Compound; Symmetry; Case; Theory; Remark; Result
Ti2GeO; R-3m; -; r2SCAN; -; "density of states within about 0.2 eV of the Fermi level 0.696 states/eV per atom; mean Fermi velocity 3.016 10⁵ m/s; Drude plasma energy (mean over directions) 4.175 eV; Drude plasma energy (in the basal plane) 4.694 eV; resistivity times mean free path, ρλ (mean over directions) 11.54 10⁻¹⁶ Ω m²; resistivity times mean free path, ρλ (in the basal plane) 9.403 10⁻¹⁶ Ω m²"
AlAu2Ti; Fm-3m; (110)-oriented surface, film thickness 6.8 Å; PBEsol; -; density of states within about 0.2 eV of the Fermi level 0.939 states/eV per atom
IrMoZrHf; P4mm; -; SCAN; -; "density of states within about 0.2 eV of the Fermi level 0.836 states/eV per atom; mean Fermi velocity 3.338 10⁵ m/s"
aluminum diboride; P6/mmm; -; LDA; -; density of states within about 0.2 eV of the Fermi level 0.121 states/eV per atom
SrRuO3; P63mc; at 15 GPa; vdW-DF2; -; density of states within about 0.2 eV of the Fermi level 0.737 states/eV per atom
hexagonal dichromium nitride; -; -2.4% strain applied along the [0001] axis; r2SCAN; -; "density of states within about 0.2 eV of the Fermi level 0.952 states/eV per atom; energy relative to the unstrained cell 3.838 meV/atom; uniaxial stress, positive in tension -5.992 GPa"
TiHf2Te6; P-3m1; -; vdW-DF2; -; density of states within about 0.2 eV of the Fermi level 0.367 states/eV per atom
ordered Sn0.4Ge0.2Si0.4; R-3m; +1.6% biaxial strain parallel to (0001), zero out-of-plane strain; r2SCAN+SOC; -; "density of states within about 0.2 eV of the Fermi level 0.076 states/eV per atom; energy relative to the unstrained cell 5.725 meV/atom; mean in-plane stress, positive in tension 2.179 GPa"
VCdAg2Te4; I-42m; -1% strain applied along the [001] axis; HSE06; -; "density of states within about 0.2 eV of the Fermi level 0.286 states/eV per atom; spin polarisation near the Fermi level 64.98 %; largest spin moment on one atom 2.003 μB; energy relative to the unstrained cell 0.179 meV/atom; uniaxial stress, positive in tension -0.185 GPa"
rhenium trioxide; P6/mmm; at the lattice parameters of WO3; r2SCAN; -; "density of states within about 0.2 eV of the Fermi level 0.202 states/eV per atom; mean Fermi velocity 7.287 10⁵ m/s"
Pd4RuFe5; Cmmm; -; PBEsol; -; "density of states within about 0.2 eV of the Fermi level 0.956 states/eV per atom; spin polarisation near the Fermi level -9.93 %; largest spin moment on one atom 2.869 μB"
Au2Pt4MnMgN2; I4/mmm; -; HSE06; not the ground state; "density of states within about 0.2 eV of the Fermi level 0.231 states/eV per atom; spin polarisation near the Fermi level -2.77 %; largest spin moment on one atom 3.584 μB"
Ag2GeTe3; Imm2; (010)-oriented surface, film thickness 13.1 Å; MS0; -; density of states within about 0.2 eV of the Fermi level 0.250 states/eV per atom
ordered Ba2As0.5P0.5; P4/mmm; (101)-oriented surface, film thickness 4.4 Å; PBEsol; -; density of states within about 0.2 eV of the Fermi level 1.907 states/eV per atom
Hf4InPC2; P-6m2; -; r2SCAN+SOC; -; density of states within about 0.2 eV of the Fermi level 0.345 states/eV per atom
B2 RuAl; Pm-3m; +1% biaxial strain in the (110) plane; r2SCAN-L; -; "density of states within about 0.2 eV of the Fermi level 0.827 states/eV per atom; mean Fermi velocity 5.345 10⁵ m/s; energy relative to the unstrained cell 3.079 meV/atom; mean in-plane stress, positive in tension 3.830 GPa"
AlZn2; P-3m1; -; LDA; doubtful: the k-mesh, or the interpolation on it, may be too coarse; density of states within about 0.2 eV of the Fermi level 0.218 states/eV per atom
Co2Sr2OSe2F2; I4/mmm; at 12 gigapascals; r2SCAN; doubtful; density of states within about 0.2 eV of the Fermi level 0.247 states/eV per atom
HfTa2SiC4; P3m1; -; PBEsol+SOC; -; density of states within about 0.2 eV of the Fermi level 0.523 states/eV per atom
Zn3Ni4Ge; I4/mmm; (100)-oriented surface, film thickness 3.8 Å; LDA; doubtful; density of states within about 0.2 eV of the Fermi level 0.582 states/eV per atom
AlMo3Nb3Ta; R3; -; LDA; -; density of states within about 0.2 eV of the Fermi level 0.623 states/eV per atom
NiIrW2; Pmm2; +3% strain applied along the [100] axis; r2SCAN+SOC; -; "density of states within about 0.2 eV of the Fermi level 0.634 states/eV per atom; mean Fermi velocity 4.087 10⁵ m/s; uniaxial stress, positive in tension 12.48 GPa"
TiMo2Si3; Amm2; -1.5% strain applied along the [010] axis; rev-vdW-DF2; -; "density of states within about 0.2 eV of the Fermi level 0.160 states/eV per atom; energy relative to the unstrained cell 3.088 meV/atom; uniaxial stress, positive in tension -4.674 GPa"
SnZn3Co4; I4/mmm; -; r2SCAN; -; density of states within about 0.2 eV of the Fermi level 0.499 states/eV per atom